Computed values

CuMnHfSe4 (Imma) | r2SCAN with spin–orbit coupling | theoretical (BH)_max 18 kJ/m³ | magnetic polarization J (spin only) 0.30 T